DFT results

## Ca2MnIrO6 (space group C2/m)
r²SCAN+U results
calculated insulating-spin bandgap: 1.53 eV

## Sr₂SeAt₂ (space group P3̄m1, no. 164)
r²SCAN+rVV10 results
zz component of the Sr electric-field-gradient tensor in its principal axis system: 0.182 ×10²¹ V/m²
asymmetry parameter of the electric field gradient at Sr: 0.00
absolute value of the nuclear quadrupole coupling constant of strontium: 1.34 MHz
frequency of the uppermost Sr NQR line: 0.224 MHz
zz component of the Se electric-field-gradient tensor in its principal axis system: -2.63 ×10²¹ V/m²
asymmetry parameter of the electric field gradient at Se: 0.00

## Ti2Se3 (space group C2/c)
r2SCAN results
minimum Ti–Se interatomic distance: 2.52 Å

## YScPt₂Ga₄ (space group Amm2, no. 38)
r2SCAN results
bulk elastic modulus: 123 GPa

## Cu₂GaAlSe₂S₂ (space group C2, no. 5), (001) surface
r2SCAN results
specific surface energy: 0.50 J/m²

## Na₃TeF (space group Pm3̄m, no. 221), temperature: 900, bands: hse06, carriers: electrons, doping: 19
AMSET without the carriers' screening of phonons (r²SCAN's bands fitted to HSE06's, without spin-orbit coupling) results
μ_n at 900 K from AMSET: 12 cm2/V·s
AMSET electron mobility along the second-best axis at 900 K: 12 cm2/V·s
fraction of electron scattering due to polar phonons in the pure crystal at 900 K: 98 %
1/τ_POP (electrons, pure crystal, 900 K): 487.4 per ps
AMSET-calculated mobility at 900 K for an electron concentration of 10¹⁹ cm⁻³: 11 cm2/V·s
electrical conductivity σ calculated with AMSET for 10¹⁹ cm⁻³ electron doping at 900 K: 18 S/cm

## FeRuRh₂Ir₄ (space group P4/mmm, no. 123), ruthenium-99 Mössbauer spectra
r2SCAN results
Ru IS vs. Ru metal: -0.15 mm/s
electric quadrupole interaction parameter eQV_zz for ruthenium: -0.06 mm/s
zz component of the Ru electric-field-gradient tensor in its principal axis system: -0.75 ×10²¹ V/m²
asymmetry parameter of the electric field gradient at Ru: 0.41

## PdTeI₂ (space group P1̄, no. 2)
r²SCAN+rVV10 results
C24: 4.2 GPa
C25: -1.4 GPa
C26: -7.3 GPa
C34: -3.5 GPa
C35: -5.0 GPa
C36: -1.0 GPa

## CaTa₂O₆ (space group Pmc2₁, no. 26)
r2SCAN results
calculated direct gap E_g^dir: 3.52 eV

## Cs₄PuF₇ (space group C2/m, no. 12)
r²SCAN+U results
energy above the convex hull: 74 meV/atom
mass per unit volume: 4.69 g cm⁻³

## Li₄TiMoO₆ (space group C2, no. 5)
HSE06 results
calculated bandgap: 1.74 eV

## CoPtZn₂ (space group Fm3̄m, no. 225)
r2SCAN results
average net Bader charge per Co atom: 0.21 e
average net Bader charge per Pt atom: -1.10 e
average net Bader charge per Zn atom: 0.44 e

## TaSi7C2Ge6 (space group Imm2)
PBEsol results
electronic density of states near the Fermi level (within about 0.4 eV): 0.250 states/eV per atom

## NiCu₃ (space group I4/mmm, no. 139)
r2SCAN results
Ni 3d electron count per atom (filled states): 9.0
DOS-weighted average of E − E_F over occupied Ni 3d states: -1.37 eV
Cu 3d electron count per atom (filled states): 9.8
DOS-weighted average of E − E_F over occupied Cu 3d states: -2.97 eV

## Cs₇Fe₂O₈ (space group P2₁/c, no. 14)
HSE06 results
largest magnitude of the magnetisation integrated over one Fe-centred atomic sphere: 3.04 Bohr magnetons
largest magnitude of the magnetisation integrated over one O-centred atomic sphere: 0.13 Bohr magnetons

## Y₆InBiO₂ (space group Fm3̄m, no. 225)
SCAN results
atomic volume: 21.8 Å^3/atom

## RbBa4Zr4N8F (space group P4/nmm)
Meep, on r²SCAN with the gap of HSE06 results
wire grid polarizer contrast ratio at 193 nm: 42.0 dB
193 nm transmittance as a wire-grid polarizer: 27 %

## Cs₂AgCl₇ (space group I4/mmm, no. 139), (010) surface, 3.8 Å thin film
HSE06 results
specific surface energy: 0.08 J/m²

## MgCuAgHfTe₄ (space group I4̄, no. 82)
r2SCAN results
atomic volume: 31.6 Å^3/atom

## AgBiSeS (space group P6₃mc, no. 186)
r²SCAN+rVV10 results
electron density-of-states effective mass: 0.53 mₑ
CB effective density of states at room temperature: 9.8e+18 cm^-3
gap to the next-higher conduction band: 0.00 eV
effective mass of holes: 1.2 mₑ
density of states effective mass of holes: 5.8 mₑ
hole effective density of states (Nv) at room temperature: 3.5e+20 cm^-3

## SnMg₂F₆ (space group P6̄2m, no. 189), +1% uniaxial strain parallel to [0001]
PBEsol results
lowest q = 0 optical phonon frequency ν_opt (minus sign if imaginary): 64.41 cm^-1
average electronic part of the relative permittivity: 2.578
long-wavelength refractive index n_∞ averaged over polarisation directions: 1.605
n_e − n_o: 0.028

## Ba4YPt3O12 (space group C2/m)
HSE06 results
calculated band gap in one spin channel: 3.87 eV

## Ba₂LaNbO₆ (space group C2/m, no. 12), Tb substituting for La, in the growth limit that most favours this defect
r²SCAN with HSE06 band edges results
remark: further charges may be stable
formation energy in the 0 charge state with the Fermi level at the valence band maximum: 0.13 eV

## PdRhSe₄ (space group P2/m, no. 10)
r²SCAN+rVV10 results
R at λ = 450 nm: 54 %
R at λ = 550 nm: 58 %
R at λ = 633 nm: 58 %
R at λ = 650 nm: 57 %